At the PBEsol+DMFT at 600 K, paramagnetic level, Sr2Ir3O8 [R-3m, No. 166] (double counting: following, bands: pbesol, kelvin: 600) shows a paramagnetic DMFT band gap of 0.0 eV, a mass renormalisation factor within DMFT of 1.36, a γ per formula unit (DMFT) of 42.7 mJ/(mol K²), a DMFT persistent local moment of 0.31 μ_B and an equal-time local moment from DMFT of 1.329 μ_B.
According to PBEsol+DMFT at 600 K, paramagnetic, Sc2Nb3VN6 [P63/mcm, No. 193] (double counting: following, bands: pbesol, kelvin: 600) has a paramagnetic DMFT band gap of 0.0 eV, a DMFT long-time local moment along one axis in the paramagnetic state, maximum over sites of 2.00 μ_B and a maximum DMFT instantaneous local moment √⟨m_z²⟩ of 2.42 μ_B.
According to PBEsol+DMFT at 600 K with a fixed double counting, paramagnetic, Ta2Al4C5 [R-3m] has a paramagnetic DMFT band gap of 0.0 eV, a mass renormalisation factor within DMFT of 1.04, a γ per formula unit (DMFT) of 4.4 mJ/(mol K²), an equal-time local moment from DMFT of 1.624 μ_B and a DMFT persistent local moment of 0.04 μ_B.
At the r²SCAN+DMFT at 600 K with a fixed double counting, paramagnetic level, MnFeGe2 [P21, No. 4] (double counting: fixed, bands: r2scan, kelvin: 600) shows a paramagnetic DMFT band gap of 0.0 eV, a DMFT persistent local moment of 1.64 μ_B and a maximum DMFT instantaneous local moment √⟨m_z²⟩ of 2.48 μ_B.